Computed values

With DFT (LDA), we obtain for RbLiO₈Br₂ (R3m, No. 160) a conventional cell volume (hexagonal axes) of 715.0 Å³ and a number of atoms in the cell of 36. Calculations on IrCu₂Zn intermetallic (C2/m, No. 12) with DFT-r2SCAN yield a conventional cell volume of 308.2 Å³ and a number of atoms in the cell of 24. Calculations on TlVAsO₆ (C2, No. 5) with DFT-r2SCAN yield a conventional cell volume (Z = 2) of 203.4 Å³ and a volume per atom of 11.30 Å³. With DFT-r2SCAN, we obtain for AgMnCl3 (R3c) a conventional cell volume (hexagonal axes) of 662.4 Å³, a number of formula units Z of 6 and a volume per atom of 22.08 Å³. Calculations on the scandium indium nitride ScInN₂ (Pmmm, No. 47) with PET-OMAD-S (machine-learned potential) yield a conventional cell volume of 142.3 Å³ and a number of atoms in the cell of 12. Calculations on GdY2Mg3HgAl2 (Amm2) with DFT-r2SCAN yield a conventional cell volume of 431.3 Å³ and a number of atoms in the cell of 18. Calculations on the potassium thallium indium antimonide K₂TlInSb₂ (Cm, No. 8) with LAK yield a conventional cell volume of 478.6 Å³, a number of atoms in the cell of 12 and a volume per atom of 39.88 Å³. With DFT-r2SCAN, we obtain for LaP₃N₆ (Pa-3, No. 205) a conventional cell volume of 1024 Å³ and a number of formula units Z of 8. Calculations on Ba₃Mg₃In₂Ga intermetallic (P-62m, No. 189) with PET-OMAD-S (machine-learned potential) yield a conventional cell volume of 283.1 Å³ and a number of atoms in the cell of 9. With DFT-r2SCAN, we obtain for tetragonal NaBH₄ (P4₂/nmc, No. 137) a conventional cell volume (Z = 2) of 105.7 Å³ and a volume per atom of 8.804 Å³. Calculations on Pd2AuIn (P4/mmm) with AM05 yield a conventional cell volume of 64.73 Å³, a number of formula units Z of 1 and a volume per atom of 16.18 Å³. With MS-PBEl, we obtain for Rh₂CuAl₂ intermetallic (P3m1, No. 156) a conventional cell volume of 74.55 Å³ and a number of formula units Z of 1. Calculations on Ba₂La₂Ag₂SeS₅ (Cm, No. 8) with SevenNet-0 (machine-learned potential) yield a conventional cell volume (24 atoms) of 660.2 Å³. With DFT-r2SCAN, we obtain for LiBe₂BO₄ (Pc, No. 7) a conventional cell volume of 111.7 Å³ and a number of formula units Z of 2. With DFT-r2SCAN, we obtain for HfZrCu intermetallic (Cmcm, No. 63) a conventional cell volume (12 atoms) of 227.2 Å³. With SevenNet-0 (machine-learned potential), we obtain for the sodium rubidium thallium chloride NaRb₂TlCl₆ (R-3, No. 148) a conventional cell volume (hexagonal axes) of 931.8 Å³, a number of formula units Z of 3 and a volume per atom of 31.06 Å³. With DFT-r2SCAN, we obtain for Ba4ZrRu3O12 (R-3m) a conventional cell volume (hexagonal axes, Z = 3) of 844.2 Å³. Calculations on the yttrium scandium oxide YScO₂ (R-3m, No. 166) with PET-OMat-S (machine-learned potential) yield a conventional cell volume (hexagonal axes, Z = 3) of 202.4 Å³. With rSCAN, we obtain for Sr (Im-3m) a conventional cell volume of 111.9 Å³ and a number of atoms in the cell of 2. With BEEF-vdW, we obtain for the calcium gallium oxide CaGa₂O₄ (Fd-3m, No. 227) a conventional cell volume (56 atoms) of 688.7 Å³. With DFT-HSE06, we obtain for Tl2WO6 (P321) a conventional cell volume (Z = 3) of 355.6 Å³. With r2SCAN+D4, we obtain for Te3I2 (C2/m) a conventional cell volume of 380.5 Å³ and a number of atoms in the cell of 10. Calculations on Sr₂CuPBi (P2₁/m, No. 11) with DFT-r2SCAN yield a conventional cell volume (10 atoms) of 299.2 Å³. With DFT-r2SCAN, we obtain for the lutetium zinc oxide Lu₂Zn₂O₅ (I-42d, No. 122) a conventional cell volume of 1889 Å³ and a number of atoms in the cell of 144. Calculations on Mn₂Sn intermetallic (P31m, No. 157) with DFT-r2SCAN yield a conventional cell volume (9 atoms) of 161.5 Å³. Calculations on the tungsten aluminum carbide W₂Al₃C₅ (R-3m, No. 166) with PET-OMat-S (machine-learned potential) yield a conventional cell volume (hexagonal axes, 30 atoms) of 304.5 Å³. Calculations on RbPdCN (P4mm) with r2SCAN+rVV10 yield a conventional cell volume of 95.44 Å³ and a number of atoms in the cell of 4. With r2SCAN+rVV10, we obtain for Fe₈Al₃ intermetallic (R-3m, No. 166) a conventional cell volume (hexagonal axes) of 796.0 Å³ and a number of formula units Z of 6. Calculations on IrNi3Si4 (R3) with MACE-MPA-0 (machine-learned potential) yield a conventional cell volume (hexagonal axes, Z = 3) of 284.4 Å³. With vdW-DF2, we obtain for TaNi₂ intermetallic (Fmmm, No. 69) a conventional cell volume of 166.1 Å³ and a number of atoms in the cell of 12. With DFT-r2SCAN, we obtain for Pt2MnAl (I4/mmm) a conventional cell volume (Z = 2) of 116.1 Å³ and a volume per atom of 14.51 Å³. Calculations on Ti₅Fe₄Ni intermetallic (P4/mmm, No. 123) with DFT-PBEsol yield a conventional cell volume (10 atoms) of 125.4 Å³.